CaAl$_{2}$Si$_{2}$ [P$\bar{3}$m1] by optB88-vdW → formation energy -0.38 eV/atom
Li$_{2}$SrTl [Fm$\bar{3}$m] by r2SCAN → formation energy -0.26 eV/atom